Computed values

| compound | symmetry | system | method | remark | result |
|---|---|---|---|---|---|
| amorphous Al2O3 | - | N on O's site | HSE06 | this method missed its lab check; a learned potential made the glass | 1σ site-to-site variation in the vertical trap level above EV, charge state change 0 to -1 0.34 eV; 1σ site-to-site variation in the vertical trap level above EV, charge state change -1 to 0 0.54 eV |
| Sc2TeSe2 | Immm, #71 | Sc 2p3/2 photoelectron line | HSE06 | - | binding energy EB (E_VBM = 0) 399.59 eV |
| A-type Eu2O3 | P-3m1, #164 | at 300 K | r2SCAN | - | single-grain lattice thermal conductivity κl (a axis, 100 nm grain) 4.7 W m-1 K-1; lattice contribution to the thermal conductivity along b within one grain of size 100 nm 4.7 W m-1 K-1; intragranular κ_lat along the c axis (grain size 100 nm) 4.5 W m-1 K-1 |
| Rh2SrP2 | P3221, #154 | - | r2SCAN | - | B/G 2.25; compressional wave velocity 5.55 km/s; shear-wave speed cs 2.93 km/s; average speed of sound 3.28 km/s; Debye characteristic temperature 370 K; minimal lattice thermal conductivity (k_min) 0.91 W m-1 K-1 |